First-principles data

## Rb3Ba2PaS6 (C2/m)
r2SCAN+rVV10 results
protactinium 5f band centre (filled states only, valence band top at zero): -0.65 eV
number of 3p electrons per sulfur atom in filled states: 5.0
sulfur 3p band centre (filled states only, valence band top at zero): -1.00 eV